Computed values

| crystal | space group | functional | result |
|---|---|---|---|
| Ga2YLa | P4/mmm, tetragonal | r²SCAN | interband ε2 (0.5 eV) 5.3; interband ε2 (0.75 eV) 21; interband ε2 (1 eV) 42; interband ε2 (1.25 eV) 47; interband ε2 (1.5 eV) 36; interband ε2 (2 eV) 29 |
| TiFe2Sr3O9 | P4/mmm, tetragonal | r2SCAN+U | interband ε2 (3 eV) 7.2; interband ε2 (5 eV) 3.5 |
| RuTa2Hf2 | I4/mmm, tetragonal | r²SCAN | interband ε2 (3 eV) 15; interband ε2 (5 eV) 12 |
| Mg3Au4In7 | C2/m | r²SCAN | interband ε2 (3 eV) 7.2; interband ε2 (5 eV) 2.3 |
| Sr2PtP | P21/m | r2SCAN+rVV10 | interband ε2 (3 eV) 7.7; interband ε2 (5 eV) 5.4 |
| LaAuZnGe2 | I-4m2 | r²SCAN | interband ε2 (0.5 eV) 32; interband ε2 (0.75 eV) 31; interband ε2 (1 eV) 36; interband ε2 (1.25 eV) 31; interband ε2 (1.5 eV) 26; interband ε2 (2 eV) 20 |
| SnAlNb14 | P4/mmm, tetragonal | r²SCAN | interband ε2 (3 eV) 19; interband ε2 (5 eV) 16 |
| IrCa3Ge3 | Cmcm, orthorhombic | r²SCAN | interband ε2 (3 eV) 9.3; interband ε2 (5 eV) 7.0 |
| ScHf3Co2 | Pmc21 | r²SCAN | interband ε2 (3 eV) 20; interband ε2 (5 eV) 9.3 |
| Ir2RhB2 | P21/m, monoclinic | r²SCAN | interband ε2 (0.5 eV) 63; interband ε2 (0.75 eV) 53; interband ε2 (1 eV) 37; interband ε2 (1.25 eV) 27; interband ε2 (1.5 eV) 24; interband ε2 (2 eV) 19 |
| Ru2NdGe2 | I4/mmm, tetragonal | r²SCAN | interband ε2 (3 eV) 9.3; interband ε2 (5 eV) 9.1 |
| MoWVNb | F-43m, cubic | r²SCAN | interband ε2 (0.5 eV) 74; interband ε2 (0.75 eV) 39; interband ε2 (1 eV) 26; interband ε2 (1.25 eV) 28; interband ε2 (1.5 eV) 27; interband ε2 (2 eV) 25 |
| Rh4GeAs3 | Pm | r²SCAN | interband ε2 (3 eV) 17; interband ε2 (5 eV) 13 |
| Y5Ru4Ag | P4/mmm | r²SCAN | interband ε2 (0.5 eV) 79; interband ε2 (0.75 eV) 36; interband ε2 (1 eV) 18; interband ε2 (1.25 eV) 16; interband ε2 (1.5 eV) 13; interband ε2 (2 eV) 12 |
| Ni2CoFe | I4/mmm, tetragonal | r²SCAN | interband ε2 (3 eV) 19; interband ε2 (5 eV) 4.8 |
| Ca8Au2In | C2/m | r²SCAN | interband ε2 (3 eV) 3.5; interband ε2 (5 eV) 3.7 |
| ZnRu3 | P-6m2, hexagonal | r²SCAN | interband ε2 (3 eV) 27; interband ε2 (5 eV) 8.5 |
| In5Mg5Ba2 | Pmmm, orthorhombic | r²SCAN | interband ε2 (3 eV) 11; interband ε2 (5 eV) 2.6 |
| MnNb2Si3 | P63/mmc, hexagonal | r²SCAN | interband ε2 (0.5 eV) 67; interband ε2 (0.75 eV) 47; interband ε2 (1 eV) 33; interband ε2 (1.25 eV) 28; interband ε2 (1.5 eV) 26; interband ε2 (2 eV) 24 |
| Zn3ZrY | Cmcm, orthorhombic | r²SCAN | interband ε2 (3 eV) 8.5; interband ε2 (5 eV) 8.9 |
| ordered Zr0.1875Ti0.8125 | Amm2, orthorhombic | r²SCAN | interband ε2 (3 eV) 16; interband ε2 (5 eV) 6.0 |
| Pd4MgTe | Amm2, orthorhombic | r²SCAN | interband ε2 (0.5 eV) 25; interband ε2 (0.75 eV) 26; interband ε2 (1 eV) 29; interband ε2 (1.25 eV) 28; interband ε2 (1.5 eV) 26; interband ε2 (2 eV) 20 |
| Re24Ti5 | I-43m, cubic | r²SCAN | interband ε2 (3 eV) 27; interband ε2 (5 eV) 18 |
| Zn8PdCa3 | R-3m, rhombohedral | r²SCAN | interband ε2 (3 eV) 6.0; interband ε2 (5 eV) 5.6 |
| AgCuYLa | P4mm, tetragonal | r²SCAN | interband ε2 (0.5 eV) 70; interband ε2 (0.75 eV) 45; interband ε2 (1 eV) 32; interband ε2 (1.25 eV) 17; interband ε2 (1.5 eV) 13; interband ε2 (2 eV) 10 |
| Al4YLa | F-43m, cubic | r²SCAN | interband ε2 (3 eV) 16; interband ε2 (5 eV) 6.7 |
| Al4Ga3PtSr2 | P-4m2, tetragonal | r²SCAN | interband ε2 (3 eV) 19; interband ε2 (5 eV) 5.8 |
| BiAu4Ba2Sb3 | P-4m2, tetragonal | r2SCAN+rVV10 | interband ε2 (3 eV) 13; interband ε2 (5 eV) 7.8 |
| Cs4AgAu3 | Pmm2 | r²SCAN | interband ε2 (0.5 eV) 3.2; interband ε2 (0.75 eV) 5.8; interband ε2 (1 eV) 6.3; interband ε2 (1.25 eV) 5.8; interband ε2 (1.5 eV) 6.7; interband ε2 (2 eV) 7.4 |
| Hf6MnFe5 | Immm | r²SCAN | interband ε2 (3 eV) 24; interband ε2 (5 eV) 11 |
| Al7AuSr2 | P-4m2, tetragonal | r²SCAN | interband ε2 (0.5 eV) 35; interband ε2 (0.75 eV) 39; interband ε2 (1 eV) 27; interband ε2 (1.25 eV) 26; interband ε2 (1.5 eV) 24; interband ε2 (2 eV) 29 |
| WVNb | P4/nmm, tetragonal | r²SCAN | interband ε2 (0.5 eV) 106; interband ε2 (0.75 eV) 72; interband ε2 (1 eV) 35; interband ε2 (1.25 eV) 28; interband ε2 (1.5 eV) 27; interband ε2 (2 eV) 28 |